Calculated properties

## NbMo2 (space group Fd-3m, no. 227)
PET-OMat-S (machine-learned potential) results
unit cell volume: 414.9 Å³
number of atoms in the cell: 24
volume per atom: 17.29 Å³

## ScNiZn4 (space group P-6m2, no. 187)
DFT-PBEsol results
unit cell volume (6 atoms): 87.40 Å³
volume per atom: 14.57 Å³

## zinc-blende Si0.5Ge0.5
DFT-r2SCAN results
volume of the conventional unit cell: 171.8 Å³
number of atoms in the cell: 8

## Sc2AlN3 (space group Immm)
MACE-MPA-0 (machine-learned potential) results
unit-cell volume: 126.1 Å³
number of formula units Z: 2
volume per atom: 10.51 Å³

## cubic LuH2
WC results
cell volume V: 121.8 Å³
number of atoms in the cell: 12

## HfZrS4 (space group P2/m)
r2SCAN+D3(BJ)-ATM results
conventional cell volume: 136.5 Å³
number of formula units Z: 1
volume per atom: 22.74 Å³

## Al7GaP4As4 (space group Pmm2, no. 25)
DFT-PBE results
cell volume V: 354.6 Å³
number of formula units Z: 1

## SnGe (space group P63mc, no. 186)
PET-MAD-S 1.6 (machine-learned potential) results
unit cell volume: 116.2 Å³
number of formula units Z: 2

## ScVAu4 (space group P4/mmm, no. 123)
DFT-r2SCAN results
unit cell volume (6 atoms): 104.9 Å³

## D022 NbAl3
DFT (LDA) results
unit cell volume (8 atoms): 122.6 Å³

## Cu2ZrCl6 (space group P-3)
r2SCAN+D4 results
volume of the conventional unit cell (Z = 1): 206.9 Å³

## β-WB
DFT (LDA) results
cell volume V: 81.24 Å³
number of atoms in the cell: 8

## Sr3CeNp2N6 (space group C2/m, no. 12)
DFT-r2SCAN results
volume of the conventional unit cell: 405.4 Å³
number of atoms in the cell: 24

## B2S3 (space group Cmc21, no. 36)
HSE06+D3 results
unit cell volume (40 atoms): 580.8 Å³

## Cd3HgZn2Te6 (space group Cm)
optPBE-vdW results
volume of the unit cell: 825.0 Å³
number of formula units Z: 2

## RbSbCrO4 (space group R-3)
PBE+U results
unit cell volume (hexagonal axes): 745.5 Å³
number of atoms in the cell: 42
volume per atom: 17.75 Å³

## GeSi2 (space group Imma, no. 74)
GFN1-xTB (tight binding) results
unit cell volume (12 atoms): 272.3 Å³

## BAs (space group P42/mnm)
DFT-r2SCAN results
conventional cell volume: 115.8 Å³
number of formula units Z: 4

## VO2 (space group P4/nmm, no. 129)
DFT-HSE06 results
unit cell volume: 90.48 Å³
number of atoms in the cell: 6

## Ag5Sn (space group Cmmm, no. 65)
vdW-DF2 results
remark: doubtful: it relaxed to a cell whose proportions differ from the given one's by over 8%
unit cell volume: 258.6 Å³
number of formula units Z: 2

## Ag6In8BiSb (space group Cm, no. 8)
r2SCAN+rVV10 results
cell volume: 743.5 Å³
number of formula units Z: 2

## Sc6Mn2Sn (space group Immm, no. 71)
DFT-r2SCAN results
unit cell volume: 786.2 Å³
number of formula units Z: 4
volume per atom: 21.84 Å³

## CsGeF3 (space group R3c, no. 161)
DFT-PBEsol results
conventional cell volume (hexagonal axes, 30 atoms): 639.7 Å³

## PrIrPtB (space group P3212, no. 153)
DFT-PBE results
conventional cell volume (12 atoms): 206.2 Å³